Calculated properties

Compound & Space group & Method & Unit cell volume [Å³] & Number of formula units Z \\
\hline
Sr2MnIrO6 & Cmc21 & r2SCAN meta-GGA & 495.6 & 4 \\